Simulation summary

At the r2SCAN+U level, NiLi2O2 (Immm, No. 71) shows an electron effective mass mn* (density of states) of 3.2 m0, an effective density of states at the conduction band edge at 300 K of 1.5e+20 cm^-3, an energy separation to the next conduction band of 3.09 eV, an effective mass of holes of 3.0 m0, a density of states effective mass of holes of 6.0 m0 and an effective density of states in the valence band at 300 K of 3.6e+20 cm^-3.
According to r2SCAN, AcP2O6Cl (C2/c, No. 15) has an electron effective mass mn* (density of states) of 1.1 m0, an effective density of states at the conduction band edge at 300 K of 3e+19 cm^-3, an energy separation to the next conduction band of 0.62 eV, an effective mass of holes of 9.8 m0, a density of states effective mass of holes of 8.2 m0 and an effective density of states in the valence band at 300 K of 5.9e+20 cm^-3.
At the r2SCAN+U level, CoMgBiO5 (P2_1/c, No. 14) shows an electron effective mass mn* (density of states) of 0.71 m0, an effective density of states at the conduction band edge at 300 K of 1.5e+19 cm^-3, an energy separation to the next conduction band of the same spin of 0.37 eV, an effective mass of holes of 4.6 m0, a density of states effective mass of holes of 7.1 m0 and an effective density of states in the valence band at 300 K of 4.7e+20 cm^-3.
According to r2SCAN+rVV10, Al2GeBr8 (C2/m, No. 12) has an electron effective mass mn* (density of states) of 2.3 m0, an effective density of states at the conduction band edge at 300 K of 8.6e+19 cm^-3, an energy separation to the next conduction band of 0.00 eV, an effective mass of holes of 3.7 m0, a density of states effective mass of holes of 6.9 m0 and an effective density of states in the valence band at 300 K of 4.5e+20 cm^-3.